We ran r2SCAN+rVV10 on C22H18CuEr2N2O18 (space group P-1) and found that its nearest-neighbour bond length d(H–O) is 0.98 angstrom, its nearest-neighbour bond length d(H–C) is 1.08 angstrom, its nearest-neighbour bond length d(C–O) is 1.24 angstrom, its nearest-neighbour bond length d(N–C) is 1.33 angstrom, its dNN(C–C) is 1.39 angstrom and its nearest-neighbour bond length d(Cu–O) is 1.94 angstrom.
When FePd2Ni5 (space group I4/mmm, #139) is calculated with r²SCAN, the lowest zone-center optical phonon frequency (negative if imaginary) is 122.9 1/cm.
When LaCuTe (space group P-6m2, #187) (in the unit cell of LaPdTe) is calculated with rev-vdW-DF2, the lowest zone-center optical phonon frequency (negative if imaginary) is -87.03 1/cm.
We ran r2SCAN+SOC on V7Ge (space group I4/mmm, #139) (remark: doubtful: it includes the strain energy of another functional's geometry) and found that its formation energy from the elements is -0.15 eV/atom.
We ran r2SCAN+U+rVV10 on Cu5AsBr12 (space group C2/m, #12) and found that its formation energy from the elements is -0.44 eV/atom.
We ran r2SCAN+rVV10 on Mn2HfTe4 (space group C2/m) and found that its effective mass of electrons is 0.25 m₀.
When Ta2V2AuC3 (space group P6_3/mmc, #194) is calculated with r²SCAN, the volume is 11.9 Å³/atom.
We ran r²SCAN on LaNi2Pt3 (space group P6/mmm, #191) and found that its rigidity modulus is 79 GPa and its Young's modulus is 206 GPa.
We ran r²SCAN on SrBiO2I (space group Cmcm) and found that its 11 component of the elastic stiffness tensor in Voigt notation is 101 GPa, its 12 component of the elastic stiffness tensor in Voigt notation is 20.5 GPa, its 13 component of the elastic stiffness tensor in Voigt notation is 25.0 GPa, its 22 component of the elastic stiffness tensor in Voigt notation is 45.1 GPa, its 23 component of the elastic stiffness tensor in Voigt notation is 23.5 GPa and its 33 component of the elastic stiffness tensor in Voigt notation is 124 GPa.
When Sr3Ag3Al8 (space group Immm, #71) is calculated with r²SCAN, the hyperbolic bandwidth is 0.00 eV and the average interband ε₂ between 800 and 2500 nm is 31.
We ran r²SCAN on LaMg3Ir2 (space group C2/m, #12) and found that its electron occupation of the 5d subshell per lanthanum atom is 2.3, its occupied La 5d band center relative to the Fermi level is -2.47 eV, its electron occupation of the 4f subshell per lanthanum atom is 0.2, its occupied La 4f band center relative to the Fermi level is -1.76 eV, its electron occupation of the 5d subshell per iridium atom is 8.5 and its occupied Ir 5d band center relative to the Fermi level is -2.27 eV.
When glassy SiBCaON (22.9 at.% Si, 9.5 at.% B, 5.7 at.% Ca, 53.8 at.% O and 8 at.% N) is calculated with r2SCAN with HSE06's shift (remark: a learned potential made the glass), the theoretical optical gap E_opt from Tauc extrapolation is 5.934 eV and the RI at 633 nm is 1.589.
We ran r²SCAN on Bi4V2O11 (space group P2/c, #13) and found that its formation energy from the elements is -1.86 eV/atom.
When glassy HfAlZrON (19.7 at.% Hf, 8.2 at.% Al, 7.9 at.% Zr, 57.8 at.% O and 6.4 at.% N) is calculated with r2SCAN+rVV10 (remark: a learned potential made the glass), the dens. is 7.510 g/cm³, the Young's modulus is 150.625 GPa, the mean cation coordination number is 5.903, the average bond distance is 2.068 angstrom and the energy of formation ΔEf is -3.378 eV/atom.
When KAgMnBr4 (space group P2_1/m, #11) is calculated with r2SCAN+U+rVV10, the convex hull distance ΔE_hull is 70 meV/atom and the crystallographic density Dx is 4.16 g/cm³.
We ran r²SCAN on Re8OsPt (space group P2_1/m, #11) and found that its crystallographic density Dx is 21.31 g/cm³, its signed distance to the hull of all other phases (positive above) is 15 meV/atom, its cohesive energy per atom is 7.53 eV/atom and its Fermi-level density of states is 0.65 per eV per atom.
We ran r2SCAN+rVV10 on calcium sulfate (space group Pnma, #62) and found that its formation energy from the elements is -2.40 eV/atom. When CaSO4 (Cmcm) is measured, the formation enthalpy is -1432.7 kJ/mol (298 K).
When Sc3MoN4 (space group I-43m) is calculated with G₀W₀@r2SCAN (with r2SCAN's spin-orbit coupling added), the theoretical lowest direct G₀W₀ quasiparticle gap including SOC is 1.50 eV and the theoretical G₀W₀+SOC gap difference Eg(direct) − Eg(fundamental) is 0.00 eV.
When Sr6TeSe5 (space group C2/m, #12) is calculated with r2SCAN+rVV10, the bandgap pressure coefficient αP is -50.9 meV/GPa, the theoretical band-gap deformation potential dE_g/d ln V is 2.27 eV, the theoretical volume deformation potential of the minimum direct band gap is 1.80 eV and the bulk modulus (K) is 44.6 GPa.
When Ca3PdAu2Sn3 (space group P-62m, #189) is calculated with r²SCAN, the unscreened free-electron (Drude) plasma energy is 3.99 eV, the lowest principal unscreened plasma frequency is 3.91 eV, the lowest plasmon energy is 12.39 eV, the −ε1/ε2 at 633 nm is 0.37, the solar absorptance αs (opaque) is 42 % and the luminous transmittance T_lum for a 10 nm thin film is 26 %.
We ran r²SCAN on La2Sc4Ge3O2 (space group I4/mmm, #139) and found that its electron occupation of the 4s subshell per germanium atom is 1.4, its occupied Ge 4s band center relative to the Fermi level is -8.40 eV, its electron occupation of the 4p subshell per germanium atom is 3.3, its occupied Ge 4p band center relative to the Fermi level is -2.07 eV, its electron occupation of the 2p subshell per oxygen atom is 4.9 and its occupied O 2p band center relative to the Fermi level is -5.78 eV.
We ran HSE on chalcopyrite magnesium germanium arsenide (under an applied pressure of 0.5 GPa) and found that its effective mass of electrons is 0.11 m₀.
We ran r2SCAN+D3(BJ)+SOC on Ba3SSe2 (space group Immm, #71) and found that its volume is 34.9 Å³/atom.
We ran r²SCAN on W4MoCr (space group P4/mmm) and found that its volume is 15.2 Å³/atom.
When Hf2CN (space group P4/mmm, #123) is calculated with r²SCAN, the interband contribution to ε2 at 3 eV is 4.3 and the interband contribution to ε2 at 5 eV is 7.0.
When PaFeSi (space group Cmcm, #63) is calculated with r²SCAN, the 400–700 nm absorption cross section per volume of a sphere in water in the small-particle limit is 11 μm²/μm³ and the 700–1350 nm absorption cross section per volume of a sphere in water in the small-particle limit is 4.2 μm²/μm³.
We ran r2SCAN+rVV10 on CaBrCl (space group P21/m) and found that its average Bader volume of Ca is 13.5 Å^3, its average Bader volume of Br is 40.1 Å^3 and its average Bader volume of Cl is 35.4 Å^3.
We ran HSE06 with spin–orbit coupling on mobile holes (h⁺) in SnTaF7 (space group P2_1/m, #11) and found that its Seebeck coefficient at 300 K and a carrier concentration of 1e+18 cm⁻³ is 760 μV/K, its Seebeck coefficient at 300 K and a carrier concentration of 1e+19 cm⁻³ is 562 μV/K, its Seebeck coefficient at 300 K and a carrier concentration of 1e+20 cm⁻³ is 364 μV/K and its Seebeck coefficient at 300 K and a carrier concentration of 1e+21 cm⁻³ is 165 μV/K.
When KAsP2S6 (space group P21) is calculated with r2SCAN+rVV10, the electron occupation of the 3p subshell per potassium atom is 6.0, the DOS-weighted average of E − E_VBM over occupied K 3p states is -12.35 eV, the electron occupation of the 4s subshell per arsenic atom is 1.9, the DOS-weighted average of E − E_VBM over occupied As 4s states is -9.81 eV, the electron occupation of the 4p subshell per arsenic atom is 2.6 and the electron occupation of the 3p subshell per phosphorus atom is 2.9.
We ran r2SCAN shifted to the HSE06 gap on BaMgSi (space group Pnma) and found that its refractive index na at 589 nm is 4.32, its refractive index n along [010] at λ = 589 nm is 3.80 and its refractive index for 589 nm light polarised parallel to the c-axis is 4.10.
When gold(I,III) chloride (space group P-1, #2) is calculated with r2SCAN+rVV10, the bulk modulus is 19 GPa.
When Si_i in bridgmanite (magnesium metasilicate) (space group Pnma, #62) (in the growth environment that most promotes this defect) is calculated with r2SCAN with HSE06 band edges (remark: further charges may be stable), the formation energy in the +4 charge state with the Fermi level at the valence band maximum is -7.92 eV, the formation energy in the +3 charge state with the Fermi level at the valence band maximum is -4.55 eV, the formation energy in the +2 charge state with the Fermi level at the valence band maximum is -1.41 eV, the formation energy in the +1 charge state with the Fermi level at the valence band maximum is 5.05 eV and the formation energy in the 0 charge state with the Fermi level at the valence band maximum is 10.92 eV.